Simulation summary

HSE06 hybrid DFT predicts that carbon replacing oxygen (C$_{O}$) in melt-quenched amorphous Sc$_{40}$O$_{60}$ (mean over sites) (remark: this method failed its lab check; a learned potential made the glass) has a trap level E$_t$ − E$_v$ (2+/0) of 3.19 eV, a trap depth E$_c$ − E$_t$ (2+/0) of 2.29 eV, a trap level E$_t$ − E$_v$ (+/-) of 3.41 eV, a trap depth E$_c$ − E$_t$ (+/-) of 2.08 eV, a trap level E$_t$ − E$_v$ (0/2-) of 3.40 eV and a trap depth E$_c$ − E$_t$ (0/2-) of 2.08 eV.

r2SCAN+rVV10 predicts that Pmc21 InGaN2(010) [wurtzite (10-10)] on Pbcn MgNb2O6(100) has a work of separation of 1.84 J/m², a shortest nearest-neighbor distance across the interface of 1.98 Å and an interface dipole Δ of 1.36 eV.

r2SCAN meta-GGA predicts that MoScB$_4$ (Immm, orthorhombic) (remark: metallic, and in good metals electrons carry most of the heat) has a Pugh's ratio B/G of 1.13, a speed of sound (longitudinal) of 10.0 km s⁻¹, a transverse sound velocity of 6.38 km s⁻¹, an average sound speed v$_{avg}$ of 7.01 km s⁻¹, a T$_{Debye}$ of 999 K and a minimum lattice thermal conductivity of 2.9 W/m·K.

r2SCAN meta-GGA gives La4PdRh3 (Cm) a V/N of 24.1 A^3/atom.

r2SCAN meta-GGA gives Pt$_3$CaB (P4mm, tetragonal) a modulus of elasticity in shear of 42.1 GPa, an E of 117 GPa, a Poisson coefficient of 0.39, a ρ of 13.4 g/cm3, a B of 171 GPa and a universal anisotropy factor A$_U$ of 2.0.

r2SCAN meta-GGA predicts that LaSH (P-6m2, hexagonal) has a unit-cell parameter a of 4.012 Å, a lattice parameter c of 3.960 Å, a ρ of 5.173 g/cm3 and an average distance from each atom to its closest neighbor of 2.560 Å.

r2SCAN+rVV10 predicts that the LaTl$_3$S$_3$(001) surface (P2$_1$/m, monoclinic) has a surface energy of 0.17 J/m².

r2SCAN+rVV10 gives LiZr3Se6 (P-3m1) a principal EFG component V$_{zz}$ at the Li site of -0.03 ×10²¹ V/m².

r2SCAN + SOC gives Ru$_2$NbTaSb$_2$ (Pm, monoclinic) a valence-band spin splitting Δ$_v$ of 12 meV, a spin-splitting parameter α of the valence band of 0.20 eV Å and a spin splitting of the conduction band of 0.00 meV.

SevenNet-0 (machine-learned potential) predicts that MnBaSb (P4/nmm, tetragonal) (remark: not the ground state) has a c$_{44}$ of 13.53 GPa, a Poisson's ratio (Voigt–Reuss–Hill average) of 0.309, a longitudinal wave speed c$_L$ in a polycrystal of 3.081 km s⁻¹, a shear sound speed (polycrystalline) of 1.620 km s⁻¹ and a Debye temperature Θ$_D$ from the average sound velocity of 172.6 K.

r2SCAN+rVV10 predicts that C$_{12}$H$_{16}$CdN$_2$O$_{10}$ (P-1, triclinic) has an average atomic basin volume of nitrogen from Bader analysis of 13.2 Å³, an average atomic basin volume of hydrogen from Bader analysis of 3.1 Å³, an average atomic basin volume of cadmium from Bader analysis of 14.8 Å³, an average atomic basin volume of carbon from Bader analysis of 8.3 Å³ and an average atomic basin volume of oxygen from Bader analysis of 17.2 Å³.

r2SCAN+rVV10 predicts that trigonal BiPO$_4$(10-10)/zinc-blende AlSb(110) has a shortest nearest-neighbor distance across the interface of 1.77 Å and an interface dipole Δ of 0.624 eV.